DFT results

Formula	Symmetry	Functional	Result
MoN4Sc3	P2/c, #13	r²SCAN	3d orbital population per Sc atom (occupied states) 1.5; mean energy of the filled scandium 3d states measured from the valence band edge -3.83 eV; 4d orbital population per Mo atom (occupied states) 4.4; mean energy of the filled molybdenum 4d states measured from the valence band edge -3.35 eV; 2p orbital population per N atom (occupied states) 4.2; mean energy of the filled nitrogen 2p states measured from the valence band edge -4.06 eV
BaS	P6_3/mmc, #194	r2SCAN+rVV10	5p orbital population per Ba atom (occupied states) 6.0; mean energy of the filled barium 5p states measured from the valence band edge -12.07 eV; 3p orbital population per S atom (occupied states) 5.5; mean energy of the filled sulfur 3p states measured from the valence band edge -1.20 eV
Ca5MgZn2	I4/mcm, #140	r²SCAN	3d orbital population per Zn atom (occupied states) 10; E_F-referenced center of mass of the occupied Zn 3d partial DOS -7.31 eV
AuBa2Ga4Pd3	P-4m2, #115	r²SCAN	4s orbital population per Ga atom (occupied states) 1.4; E_F-referenced center of mass of the occupied Ga 4s partial DOS -6.16 eV; 4p orbital population per Ga atom (occupied states) 2.2; E_F-referenced center of mass of the occupied Ga 4p partial DOS -2.67 eV
Au7Sc2Zn12	P-3, #147	r²SCAN	3d orbital population per Sc atom (occupied states) 2.0; E_F-referenced center of mass of the occupied Sc 3d partial DOS -2.21 eV; 5d orbital population per Au atom (occupied states) 9.7; E_F-referenced center of mass of the occupied Au 5d partial DOS -5.17 eV; 3d orbital population per Zn atom (occupied states) 10; E_F-referenced center of mass of the occupied Zn 3d partial DOS -7.60 eV
CeTe	Pm-3m	r2SCAN+rVV10	5d orbital population per Ce atom (occupied states) 2.2; 4f orbital population per Ce atom (occupied states) 1.2; E_F-referenced center of mass of the occupied Ce 4f partial DOS -0.81 eV; 5s orbital population per Te atom (occupied states) 1.6; E_F-referenced center of mass of the occupied Te 5s partial DOS -11.93 eV; 5p orbital population per Te atom (occupied states) 4.4
Pd4Sn3Sr4	C2/c, #15	r²SCAN	4d orbital population per Pd atom (occupied states) 9.5; E_F-referenced center of mass of the occupied Pd 4d partial DOS -2.98 eV; 5s orbital population per Sn atom (occupied states) 1.6; E_F-referenced center of mass of the occupied Sn 5s partial DOS -7.46 eV; 5p orbital population per Sn atom (occupied states) 3.4; E_F-referenced center of mass of the occupied Sn 5p partial DOS -2.21 eV
Sr2Pd3PtSb4	P-4m2	r²SCAN	5p orbital population per Sb atom (occupied states) 3.7; E_F-referenced center of mass of the occupied Sb 5p partial DOS -3.45 eV
Ti4ZnSiN2	P-6m2	r²SCAN	2p orbital population per N atom (occupied states) 4.1; E_F-referenced center of mass of the occupied N 2p partial DOS -5.68 eV
Sc6MnGa2	P-62m	r²SCAN	4p orbital population per Ga atom (occupied states) 2.8; E_F-referenced center of mass of the occupied Ga 4p partial DOS -1.77 eV
CeLi2NP	I4/mcm, #140	r²SCAN	5d orbital population per Ce atom (occupied states) 2.2; mean energy of the filled cerium 5d states measured from the valence band edge -2.42 eV; 4f orbital population per Ce atom (occupied states) 1.0; mean energy of the filled cerium 4f states measured from the valence band edge -0.79 eV; 3p orbital population per P atom (occupied states) 4.1; mean energy of the filled phosphorus 3p states measured from the valence band edge -1.29 eV
RhPt	P4/mmm	r²SCAN	4d orbital population per Rh atom (occupied states) 8.2; E_F-referenced center of mass of the occupied Rh 4d partial DOS -2.82 eV; 5d orbital population per Pt atom (occupied states) 8.8; E_F-referenced center of mass of the occupied Pt 5d partial DOS -3.89 eV
Ba6BiPSb2	P2_1/c, #14	r2SCAN+rVV10	5s orbital population per Sb atom (occupied states) 1.8; mean energy of the filled antimony 5s states measured from the valence band edge -7.57 eV; 5p orbital population per Sb atom (occupied states) 4.9; mean energy of the filled antimony 5p states measured from the valence band edge -0.74 eV; 3p orbital population per P atom (occupied states) 5.0; mean energy of the filled phosphorus 3p states measured from the valence band edge -0.94 eV
Al3C3Mo2Ti4	C2/c, #15	r²SCAN	3d orbital population per Ti atom (occupied states) 2.8; E_F-referenced center of mass of the occupied Ti 3d partial DOS -2.51 eV; 4d orbital population per Mo atom (occupied states) 5.2; E_F-referenced center of mass of the occupied Mo 4d partial DOS -3.25 eV; 3p orbital population per Al atom (occupied states) 2.3; E_F-referenced center of mass of the occupied Al 3p partial DOS -3.01 eV
Rb3PbF6	P21/c	r²SCAN	2p orbital population per F atom (occupied states) 5.7; mean energy of the filled fluorine 2p states measured from the valence band edge -3.44 eV
V5S4	I4/m	r²SCAN	3d orbital population per V atom (occupied states) 4.0; E_F-referenced center of mass of the occupied V 3d partial DOS -2.27 eV; 3p orbital population per S atom (occupied states) 4.6; E_F-referenced center of mass of the occupied S 3p partial DOS -5.43 eV
Ga2Nb2Zr	P4/mbm, #127	r²SCAN	4d orbital population per Zr atom (occupied states) 3.0; E_F-referenced center of mass of the occupied Zr 4d partial DOS -1.46 eV; 4d orbital population per Nb atom (occupied states) 4.3; E_F-referenced center of mass of the occupied Nb 4d partial DOS -1.62 eV; 4s orbital population per Ga atom (occupied states) 1.0; E_F-referenced center of mass of the occupied Ga 4s partial DOS -6.83 eV
NiRh2Te4	Fd-3m	r²SCAN	3d orbital population per Ni atom (occupied states) 8.9; E_F-referenced center of mass of the occupied Ni 3d partial DOS -1.82 eV; 4d orbital population per Rh atom (occupied states) 8.3; E_F-referenced center of mass of the occupied Rh 4d partial DOS -2.90 eV; 5s orbital population per Te atom (occupied states) 1.8; E_F-referenced center of mass of the occupied Te 5s partial DOS -11.99 eV
Hg3Sb2Br2	P-1	r2SCAN+rVV10	4p orbital population per Br atom (occupied states) 5.6; mean energy of the filled bromine 4p states measured from the valence band edge -3.30 eV
CaFeIO2	C2/m, #12	r2SCAN+U	3d orbital population per Fe atom (occupied states) 5.7; mean energy of the filled iron 3d states measured from the valence band edge -6.41 eV; 2p orbital population per O atom (occupied states) 5.2; mean energy of the filled oxygen 2p states measured from the valence band edge -3.47 eV; 5p orbital population per I atom (occupied states) 5.7; mean energy of the filled iodine 5p states measured from the valence band edge -1.52 eV
Bi2Hf6Pt	P-62m, #189	r²SCAN	6p orbital population per Bi atom (occupied states) 3.5; E_F-referenced center of mass of the occupied Bi 6p partial DOS -3.97 eV
C13H17BCl2N2	Cc, #9	r2SCAN+rVV10	2p orbital population per C atom (occupied states) 2.9; mean energy of the filled carbon 2p states measured from the valence band edge -4.65 eV; 1s orbital population per H atom (occupied states) 0.6; mean energy of the filled hydrogen 1s states measured from the valence band edge -5.14 eV; 2p orbital population per B atom (occupied states) 1.6; mean energy of the filled boron 2p states measured from the valence band edge -4.13 eV
Ga4Pt5Sr2	Fmmm, #69	r²SCAN	5d orbital population per Pt atom (occupied states) 9.1; E_F-referenced center of mass of the occupied Pt 5d partial DOS -3.67 eV; 4s orbital population per Ga atom (occupied states) 1.3; E_F-referenced center of mass of the occupied Ga 4s partial DOS -7.01 eV; 4p orbital population per Ga atom (occupied states) 2.3; E_F-referenced center of mass of the occupied Ga 4p partial DOS -3.66 eV
MgMn6Nb4O18	P3, #143	r2SCAN+U	3d orbital population per Mn atom (occupied states) 5.1; mean energy of the filled manganese 3d states measured from the valence band edge -3.07 eV; 4d orbital population per Nb atom (occupied states) 2.6; mean energy of the filled niobium 4d states measured from the valence band edge -5.11 eV; 2p orbital population per O atom (occupied states) 5.0; mean energy of the filled oxygen 2p states measured from the valence band edge -3.99 eV